ScOCl in Pmmn, sheet, 3-layer stack / SG4 (remark: doubtful) / hole mass (harmonic mean over directions) 0.766 m_e
PbZn3Hg2S5Se in Cm / DFT-PBEsol (remark: doubtful) / hole mass (harmonic mean over directions) 0.627 m_e